Simulation summary

Within PET-OMat-S (machine-learned potential), CN5Ta6 [R32] is found to have a unit-cell volume (hexagonal axes) of 397.0 Å³ and a number of formula units Z of 3.
Cd4SSe2Te [Pm] was studied in DFT-PBEsol, where its unit cell volume (8 atoms) equals 229.0 Å³.
Within DFT-PBEsol, HgMg2O6Zn3 [P3m1] is found to have a unit cell volume (12 atoms) of 150.6 Å³.
Within DFT-r2SCAN, Ga5IrSc2 [I4/mmm] is found to have a unit cell volume of 259.2 Å³ and a number of formula units Z of 2.
Within DFT (LDA), InGaS2 [P-6m2] is found to have a conventional cell volume of 182.7 Å³ and a number of atoms in the cell of 8.
Within DFT-r2SCAN, O5Sc2Sr2 [P4/mmm] is found to have a volume of the unit cell (9 atoms) of 129.9 Å³.
C5Si4Sn [P3m1] was studied in GFN1-xTB (tight binding), where its volume of the unit cell equals 116.6 Å³ and its number of formula units Z equals 1.
Au5NiP [P4/mmm] was studied in DFT (LDA), where its cell volume (7 atoms) equals 113.1 Å³.
Within DFT-PBE, CuLi6O10 [Cm] is found to have a unit cell volume of 316.9 Å³, a number of formula units Z of 2 and a volume per atom of 9.320 Å³.
Within MS-B86bl, TiPd7 [Fm-3m] is found to have a unit cell volume (Z = 4) of 472.1 Å³.
Within r2SCAN+rVV10, AgCs3F4 [Immm] is found to have a unit-cell volume of 374.7 Å³ and a number of atoms in the cell of 16.
disodium hexatitanate [C2/m] was studied in PBE0, where its unit cell volume equals 508.6 Å³, its number of formula units Z equals 2 and its volume per atom equals 12.11 Å³.
Within PET-MAD-S 1.6 (machine-learned potential), IrNaS2 [P-3m1] is found to have a cell volume V of 71.69 Å³, a number of formula units Z of 1 and a volume per atom of 17.92 Å³.
AgCu5 [Amm2] was studied in DFT-r2SCAN, where its unit cell volume equals 150.1 Å³, its number of formula units Z equals 2 and its volume per atom equals 12.51 Å³.
Within PET-MAD-S 1.6 (machine-learned potential), ordered Ag2Al0.75Ga0.25 [Cm] is found to have a unit cell volume (24 atoms) of 399.7 Å³ and a volume per atom of 16.65 Å³.
Within DFT-PBEsol, BaBi2CaZn [Cmc21] is found to have a cell volume of 643.0 Å³ and a number of formula units Z of 4.
Within DFT-r2SCAN, Nb2O6Ti [P42/mnm] is found to have a cell volume V of 205.0 Å³, a number of atoms in the cell of 18 and a volume per atom of 11.39 Å³.
Within DFT-HSE06, Mg2Cd3S3Te2 [R3m] is found to have a volume of the conventional unit cell (hexagonal axes) of 847.7 Å³, a number of atoms in the cell of 30 and a volume per atom of 28.26 Å³.
GeSi3Ta4Zr4 [I4mm] was studied in PET-OMat-S (machine-learned potential), where its unit cell volume (24 atoms) equals 442.5 Å³.
Within DFT-r2SCAN, Sc2TiPt3 [P4/mmm] is found to have a volume of the unit cell (6 atoms) of 103.0 Å³.
Within PBE+U, LaO7Sn2V [Cmme] is found to have a volume of the unit cell (44 atoms) of 591.4 Å³.
wurtzite gallium(III) antimonide [P63mc] was studied in DFT-PBEsol, where its conventional cell volume equals 114.0 Å³ and its number of atoms in the cell equals 4.
Ca4RuN4 [P-1] was studied in Hartree-Fock, where its unit cell volume equals 293.8 Å³ and its number of atoms in the cell equals 18.
Ge2Re [C2/m] was studied in SevenNet-0 (machine-learned potential), where its volume of the unit cell equals 197.0 Å³ and its number of atoms in the cell equals 12.
Within PBE0, α-sodium manganese(III) oxide is found to have a unit cell volume of 86.40 Å³ and a number of atoms in the cell of 8.
Within revPBE, alpha-scandium is found to have a unit cell volume (2 atoms) of 50.56 Å³.
O9SnSr3Ti2 [P-3m1] was studied in r2SCAN+rVV10, where its cell volume equals 184.6 Å³ and its number of formula units Z equals 1.
Li2MgHf2N4 [R-3m] was studied in DFT-r2SCAN, where its cell volume V (hexagonal axes) equals 282.7 Å³ and its number of formula units Z equals 3.
Within rev-vdW-DF2, YIF [P4/nmm] is found to have a unit-cell volume of 136.7 Å³ and a number of formula units Z of 2.
t-hafnium dioxide was studied in r2SCAN+SOC, where its unit cell volume equals 66.51 Å³, its number of formula units Z equals 2 and its volume per atom equals 11.08 Å³.
Within DFT-PBE, GaCr4S8 [F-43m] is found to have a unit cell volume of 935.0 Å³, a number of atoms in the cell of 52 and a volume per atom of 17.98 Å³.
N3S2SeTa3 [Pmmn] was studied in B3LYP, where its unit cell volume equals 540.5 Å³ and its number of atoms in the cell equals 18.